Simulation summary

- MoAl6 (Cmcm): DFT-r2SCAN plasma frequency 3.31 eV, rms Fermi velocity 4.41 ×10⁵ m/s, resistivity times mean free path 21.7 ×10⁻¹⁶ Ω m², lowest plasma frequency 3.00 eV, highest plasma frequency 3.70 eV, resistivity times mean free path along best axis 16.6 ×10⁻¹⁶ Ω m²
- Mo(PO4)2 (P-3m1, trigonal): r2SCAN+rVV10 shifted to the HSE06 gap refractive index at 589 nm (across c) 2.73, refractive index at 589 nm (along c) 2.58
- MnPd4(001) slab (I4/m, tetragonal), thickness t = 7.8 Å: DFT-PBEsol (remark: not the ground state) work function 4.9 eV
- zirconium triselenide (ZrSe3) (P21/m, monoclinic), mobile holes (h⁺): r2SCAN with spin–orbit coupling (remark: The undoped crystal's own electrons and holes change the coefficient by 10 μV/K or more up to 10¹⁸ per cm³ at 600 K and up to 10¹⁹ at 900 K, and the second set's often at heavier doping and lower temperature too. Those values, of which some even have their sign reversed, hang on the gap, and on giving electrons and holes the same relaxation time. r2SCAN usually makes a gap too narrow. HSE06 gives these bands a gap of 0.93 eV) Seebeck coefficient at 300 K (doping 1e+18 per cm³) 522 μV/K, Seebeck coefficient at 300 K (doping 1e+19 per cm³) 326 μV/K, Seebeck coefficient at 300 K (doping 1e+20 per cm³) 146 μV/K, Seebeck coefficient at 300 K (doping 1e+21 per cm³) 37 μV/K
- ordered In1.5Ga0.5Se3 (R3, rhombohedral), using the In3GaS6 cell parameters: DFT-HSE06 computed smallest direct gap 1.355 eV
- K5AuBi2 (R-3m): DFT-PBEsol lowest optical phonon at the zone centre (negative if imaginary) 25.89 cm⁻¹
- CaFeNiSi2 (I-4m2, tetragonal), -3% equibiaxial strain in (001), other strain components zero: DFT-HSE06 density of states within about 0.2 eV of the Fermi level 0.239 states/eV per atom, energy relative to the unstrained cell 28.80 meV/atom, mean in-plane stress, positive in tension -11.01 GPa
- Cu2AgAu2Al2 (C2/m, monoclinic): DFT-r2SCAN elastic constant (C44) 47.7 GPa, elastic constant (C55) 61.5 GPa, elastic constant (C66) 61.9 GPa, elastic constant (C15) 15.2 GPa, elastic constant (C25) 11.7 GPa, elastic constant (C35) -14.9 GPa
- Pb4HgSeTe4 (I4/mmm, tetragonal): SevenNet-l3i5 (machine-learned potential) (remark: without LO-TO splitting) highest zone-center phonon 158 cm-1
- CsRbWMo2Tc3Sb3Se3 (P21/m, monoclinic): DFT-HSE06 computed band gap 0.5 eV
- Fe11Si (Cmmm): DFT-r2SCAN volume 12 Å³/atom
- MgAl4O7 (C2/c), (110) surface, ending in O over Al, from the bulk band edges: DFT-r2SCAN surface electron affinity 2.1 eV
- Mg3Al2Si3O12 (Ia-3d): DFT-r2SCAN mean phonon frequency (Mg) 239 cm-1, mean phonon frequency (Al) 439 cm-1, mean phonon frequency (Si) 599 cm-1, mean phonon frequency (O) 524 cm-1
- LaRuAl (Pnma, orthorhombic): DFT-r2SCAN states at the Fermi level 0.56 per eV per atom
- HfNiGa (P-62m, hexagonal): DFT-r2SCAN density 11.20 g/cm³, energy above competing phases -64 meV/atom, cohesive energy 5.29 eV/atom, states at Fermi level 0.25 per eV per atom
- FeRh4PdGa2 (P4/mmm, tetragonal): DFT-r2SCAN interband ε2 (3 eV) 18, interband ε2 (5 eV) 6.4